First-principles data

- Y3Al3Cr2O12 (Ia-3d): r²SCAN+U average on-site force constant of Y 230 N/m, average on-site force constant of Al 440 N/m, average on-site force constant of Cr 375 N/m, average on-site force constant of O 243 N/m
- AuCr3O8 (C2/m): r²SCAN+U average on-site force constant of Au 178 N/m, average on-site force constant of Cr 723 N/m, average on-site force constant of O 269 N/m
- NaS2 (I-42d): r²SCAN average on-site force constant of Na 28 N/m, average on-site force constant of S 130 N/m
- Zr2TlC (P63/mmc): r²SCAN average on-site force constant of Zr 223 N/m, average on-site force constant of Tl 78 N/m, average on-site force constant of C 203 N/m
- Mn2VO6 (P4_2/mnm): r²SCAN+U average on-site force constant of Mn 405 N/m, average on-site force constant of V 321 N/m, average on-site force constant of O 234 N/m
- Na3SmBr6 (R-3): r²SCAN+rVV10 average on-site force constant of Na 31 N/m, average on-site force constant of Sm 138 N/m, average on-site force constant of Br 49 N/m
- Cs3SbS4 (Pnma): r²SCAN+rVV10 average on-site force constant of Cs 29 N/m, average on-site force constant of Sb 315 N/m, average on-site force constant of S 99 N/m
- MgZnSnSe4 (I-4): r²SCAN+rVV10 average on-site force constant of Mg 95 N/m, average on-site force constant of Zn 96 N/m, average on-site force constant of Sn 200 N/m, average on-site force constant of Se 119 N/m
- ScFe4P2 (P4_2/mnm): r²SCAN average on-site force constant of Sc 99 N/m, average on-site force constant of Fe 156 N/m, average on-site force constant of P 196 N/m
- GeIrTe (P21/c): r²SCAN average on-site force constant of Ge 192 N/m, average on-site force constant of Ir 270 N/m, average on-site force constant of Te 191 N/m
- Mg4Te3Se (P-4m2): r²SCAN+rVV10 average on-site force constant of Mg 84 N/m, average on-site force constant of Te 98 N/m, average on-site force constant of Se 97 N/m
- Cs6CaS4 (P63mc): r²SCAN+rVV10 average on-site force constant of Cs 29 N/m, average on-site force constant of Ca 104 N/m, average on-site force constant of S 53 N/m
- SrCrTeO6 (P-31c): r²SCAN average on-site force constant of Sr 94 N/m, average on-site force constant of Cr 441 N/m, average on-site force constant of Te 719 N/m, average on-site force constant of O 234 N/m
- VAs2O7 (P2_1): r²SCAN+U average on-site force constant of V 367 N/m, average on-site force constant of As 742 N/m, average on-site force constant of O 278 N/m
- BaCF (C2/m): r²SCAN average on-site force constant of Ba 95 N/m, average on-site force constant of C 458 N/m, average on-site force constant of F 51 N/m
- Mg2ZnSeS2 (Cmc2_1): r²SCAN average on-site force constant of Mg 108 N/m, average on-site force constant of Zn 102 N/m, average on-site force constant of Se 128 N/m, average on-site force constant of S 130 N/m
- GaGeMoO6 (P4_2nm): r²SCAN+U average on-site force constant of Ga 257 N/m, average on-site force constant of Ge 377 N/m, average on-site force constant of Mo 527 N/m, average on-site force constant of O 258 N/m
- Na8SnP4 (Fd-3m): r²SCAN average on-site force constant of Na 34 N/m, average on-site force constant of Sn 185 N/m, average on-site force constant of P 83 N/m
- Ho2CuGe4O12 (P-1): r²SCAN average on-site force constant of Ho 251 N/m, average on-site force constant of Cu 207 N/m, average on-site force constant of Ge 582 N/m, average on-site force constant of O 271 N/m
- La2Se3 (P2_1/m): r²SCAN+rVV10 average on-site force constant of La 111 N/m, average on-site force constant of Se 83 N/m
- lonsdaleite Si: r²SCAN average on-site force constant of Si 219 N/m
- B2AsP (I-42d): r²SCAN average on-site force constant of B 292 N/m, average on-site force constant of As 329 N/m, average on-site force constant of P 363 N/m